Simulation summary

Formula	Symmetry	Method	Magnetic moment per formula unit [μB]
Cu2F6Tc	#162	r2SCAN	0.00
CaCo2Ru4Sb7Ta3TiV2	#1	r2SCAN	0.00
AlHf4N3	#194	r2SCAN	0.00
cuprite-type Ag2O	-	r2SCAN	0.00